Simulation summary

Compound  Space group  Case  Method  Computed energy band gap [eV]  lab value
LuAuSn  F-43m, cubic  -  optB88-vdW  0.00  -
w-BN  -  +0.8% biaxial strain parallel to (11-20)  HSE06@PBE  6.55  unstrained BN (hexagonal, P63/mmc): band gap 5.96 eV (indirect)
zinc-blende GaAs  F-43m, cubic  -  hybrid DFT (HSE06)  1.41  band gap 1.42 eV (zincblende, 298 K)
Si2GeSn  Pmm2  -2.4% biaxial strain in the (001) plane, other dimensions held  DFT-PBE  0.00  -